First-principles data

## Al3CuLa4 (space group P4/mmm)
DFT (r2SCAN) results
remark: metallic, and in good metals electrons carry most of the heat
bulk over shear modulus: 1.91
longitudinal sound speed: 4.00 km/s
transverse sound speed: 2.22 km/s
mean sound speed: 2.47 km/s
Debye temperature: 246 K
minimum lattice thermal conductivity: 0.52 W/(m K)

## Al2PtRh (space group Cmmm), neutral antisite aluminum on the platinum sublattice, pure-element reservoirs, 32-atom supercell
rVV10 results
remark: doubtful: it includes the strain energy of another functional's geometry
defect formation energy: 2.04 eV

## ordered SrGa1.5Al0.5 (space group P-6m2)
DFT (r2SCAN) results
permittivity at 633 nm (ε1): -2.7
permittivity at 633 nm (ε2): 14

## ordered Ga0.75Al0.25N (space group Cm)
DFT (r2SCAN) results
remark: signs depend on the cell's orientation
Pockels coefficient (r11): 0.51 pm/V
Pockels coefficient (r51): 0.49 pm/V
Pockels coefficient (r21): -0.40 pm/V
Pockels coefficient (r13): 0.36 pm/V
Pockels coefficient (r62): -0.22 pm/V

## Sn2Bi2Te5 (space group P-3m1), n-type carriers
r²SCAN + spin-orbit coupling results
remark: The undoped crystal's own electrons and holes change the coefficient by 10 μV/K or more up to 10¹⁹ per cm³ at 300 K, up to 10²⁰ at 600 K and up to 10²⁰ at 900 K, and the second set's often at heavier doping and lower temperature too. Those values, of which some even have their sign reversed, hang on the overlap, and on giving electrons and holes the same relaxation time. r2SCAN can close a real gap. HSE06 gives these bands no gap
Seebeck coefficient at 900 K (doping 1e+18 per cm³): 95 μV/K
Seebeck coefficient at 900 K (doping 1e+19 per cm³): 89 μV/K
Seebeck coefficient at 900 K (doping 1e+20 per cm³): 21 μV/K
Seebeck coefficient at 900 K (doping 1e+21 per cm³): -102 μV/K

## IrS2 (space group Pnma), bromine atom occupying a sulfur lattice site, 4c site (0.49, 0.25, 0.72), most favorable growth conditions for this defect
r²SCAN with HSE06 band edges results
remark: further charges may be stable
formation energy with Fermi level at valence band top (charge +1): 0.64 eV
formation energy with Fermi level at valence band top (charge 0): 1.72 eV

## Ba3Fe2HfO8 (space group P-3m1)
r²SCAN+U results
electron mass (in the ab plane): 5.3 m_e
electron mass (along c): 32 m_e

## V12Al3Sb (space group Pmmm)
DFT (r2SCAN) results
field gradient Vzz (Sb): 2.05 ×10²¹ V/m²
field gradient's asymmetry (Sb): 0.71
quadrupole coupling size (Sb): 27.0 MHz
highest NQR line (Sb): 7.49 MHz

## Pu2NiCsSe4 (space group Cmcm)
r²SCAN+rVV10 results
theoretical band gap with spin-orbit coupling: 0.00 eV

## Zr2Ag3 (space group P4/nmm), +2% biaxial strain in the (100) plane
PET-MAD-S 1.6 (machine-learned potential) results
lowest optical phonon at the zone centre (negative if imaginary): 50.14 cm⁻¹

## Ba3NF3 (space group P21/m)
DFT (r2SCAN) results
remark: without LO-TO splitting
top optical phonon: 379 cm-1

## HgAgCa2F8 (space group P-1)
r²SCAN shifted to the HSE06 gap results
refractive index at 589 nm (at 46° from b): 1.56
refractive index at 589 nm (at 43° from c): 1.66
refractive index at 589 nm (at 44° from b): 1.73

## SnGa11Ag (space group C2/m)
DFT (r2SCAN) results
colour CIELAB (L*): 95
colour CIELAB (a*): 0.00
colour CIELAB (b*): 0.00
colour CIELAB (C*): 0.00

## BaPt2As2 (space group P21/m)
DFT (r2SCAN) results
width of hyperbolic range: 0.00 eV
mean interband ε2 from 800 to 2500 nm: 24

## Al3Cu4Ti (space group P4/mmm)
HSEsol results
theoretical band gap: 0.00 eV

## CrMo2W2N5 (space group P3m1)
MACE-MPA-0 (machine-learned potential) results
volume: 9.7 Å³/atom

## PdK2H3Cl (space group Amm2)
hybrid DFT (HSE06) results
energy of formation: -0.69 eV/atom

## (110)-oriented ordered AlSb0.25As0.75 surface (space group P-43m)
band alignment in G0W0 (on r²SCAN's bands) results
surface ionisation energy by G0W0: 6.13 eV
surface electron affinity by G0W0 at the most stable face: 4.43 eV

## Bi2LaO4Br (space group P4/mmm), +1.6% [100] uniaxial strain, lateral dimensions fixed
PET-OMAD-S (machine-learned potential) results
energy relative to the unstrained cell: 2.212 meV/atom
uniaxial stress, positive in tension: 2.047 GPa

## PdSmP (space group P63/mmc)
DFT (r2SCAN) results
mean interband ε2 from 800 to 2500 nm: 8.5

## Al2Mg7Ba3 (space group R-3m)
DFT (r2SCAN) results
mean interband ε2 from 800 to 2500 nm: 44

## TlFrAs (space group P-1)
hybrid DFT (HSE06) results
theoretical band gap: 0.18 eV

## SnAg6Te4 (space group Fmm2)
r²SCAN+rVV10 results
field gradient Vzz (Sn): 3.36 ×10²¹ V/m²

## Rb2Mg(H2P2O7)2·2H2O (space group P-1)
DFT (r2SCAN) results
r2SCAN gap without the coupling: 6.14 eV

## cubic CdO2 (space group Pa-3), holes
HSE06 + spin-orbit coupling results
highest power factor over relaxation time (300 K): 18 ×10¹⁰ W/(m K² s)
highest power factor over relaxation time (600 K): 60 ×10¹⁰ W/(m K² s)
highest power factor over relaxation time (900 K): 99 ×10¹⁰ W/(m K² s)

## Sr3W2O9 (space group C2/c)
hybrid DFT (HSE06) results
theoretical band gap: 4.32 eV

## ordered CuS0.8Te0.2 (space group I-4)
DFT-PBEsol results
reflectance at 589 nm: 78.01 %
refractive index at 589 nm: 0.342
extinction coefficient at 589 nm: 2.103
refractive index at 193 nm: 1.837
extinction coefficient at 193 nm: 1.784

## RbHg2 (space group Imma), (001) surface, ending in 2 Hg over Rb
DFT (r2SCAN) results
outer atoms move out from slab middle (Hg): -0.12 Å

## YbCs2BrCl3 (space group I4mm)
r²SCAN+rVV10 results
field gradient Vzz (Br): 3.41 ×10²¹ V/m²
field gradient's asymmetry (Br): 0.00
quadrupole coupling size (Br): 25.4 MHz
highest NQR line (Br): 12.7 MHz

## Ta3Ge2 (space group P4/mbm)
DFT (r2SCAN) results
lowest plasma frequency of any direction: 2.89 eV
highest plasma frequency of any direction: 4.32 eV
plasma frequency along a: 4.32 eV
plasma frequency along b: 4.32 eV
plasma frequency along c: 2.89 eV
root-mean-square Fermi velocity: 4.26 10⁵ m/s

## Sn(100) bonded to PbWO4(101) (scheelite type)
r²SCAN+rVV10 with HSE06 band edges results
electron barrier: 1.86 eV

## CaSnP2O8 (space group C2/m)
DFT (r2SCAN) results
elastic constant (C46): -11.9 GPa